Computed values

| Crystal | Symmetry | Functional | Electron effective mass [m_e] |
|---|---|---|---|
| cesium rhodium fluoride CsRhF4 | P-1 | r2SCAN meta-GGA | 17.00 |
| cesium cerium tin bromide CsCeSn2Br8 | P-1 | r2SCAN+U | 25.00 |
| silver manganese fluoride AgMnF6 | I4/mmm | r2SCAN+U | 0.75 |
| Tl5Br2Cl3 | C2/m | r2SCAN+rVV10 | 0.33 |
| PdSeBr | C2/m | HLE16 | 0.64 |
| potassium zinc palladium fluoride K4Zn3PdF12 | Im-3m | r2SCAN meta-GGA | 21.00 |
| thallium scandium neptunium sulfide Tl2ScNpS4 | P2/m | r2SCAN+rVV10 | 1.00 |
| lithium aluminum rhodium oxide Li4AlRh3O8 | R-3m | r2SCAN meta-GGA | 1.20 |